* Pb4Ir2Pt2C3N (Fmmm, no. 69): PET-OMat-S (machine-learned potential) unit cell volume 940.7 Å³, number of atoms in the cell 48
* La-Ag-Au compound LaAg3Au (P21/m, no. 11): r²SCAN unit cell volume (Z = 2) 215.3 Å³, volume per atom 21.53 Å³
* strontium magnesium hydride Sr2MgH6 (P-3m1, no. 164): r²SCAN unit cell volume (Z = 1) 108.5 Å³
* Hg2As3P (Pc, no. 7): HISS unit cell volume 309.1 Å³, number of formula units Z 2, volume per atom 25.76 Å³
* Ca-La-Rh-In compound CaLaRh4In2 (P-6m2, no. 187): PET-OMAD-S (machine-learned potential) unit cell volume (Z = 1) 157.5 Å³
* tantalum tungsten boride TaWB2 (Amm2, no. 38): r²SCAN unit cell volume (Z = 2) 86.08 Å³
* Co-Pt compound CoPt (Pmma, no. 51): GGA-PBEsol unit cell volume 51.68 Å³, number of atoms in the cell 4
* As4O4F12 (C222, no. 21): r2SCAN+D4 unit cell volume 556.0 Å³, number of formula units Z 2
* Ba3CaCuSi6O17 (Ama2, no. 40): r²SCAN unit cell volume 1643 Å³, number of atoms in the cell 112
* thallium zinc chloride Tl2ZnCl4 (Pnma, no. 62): r2SCAN+rVV10 unit cell volume (Z = 4) 782.9 Å³, volume per atom 27.96 Å³
* L12 Ni3Ge (Pm-3m, no. 221): r2SCAN+rVV10 unit cell volume (Z = 1) 43.63 Å³, volume per atom 10.91 Å³
* AuFeOS (Cmme): SevenNet-0 (machine-learned potential) unit cell volume 254.6 Å³, number of formula units Z 4
* SrZn2PAs (P4mm, no. 99): PET-OMAD-S (machine-learned potential) unit cell volume (Z = 1) 117.0 Å³
* RbTlGe2Te3 (P213, no. 198): r2SCAN+rVV10 unit cell volume 971.9 Å³, number of atoms in the cell 28
* D023 HfAl3: AM05 unit cell volume (16 atoms) 268.0 Å³, volume per atom 16.75 Å³
* Ce2AgO2S2 (P-3m1, no. 164): r²SCAN unit cell volume (Z = 1) 150.6 Å³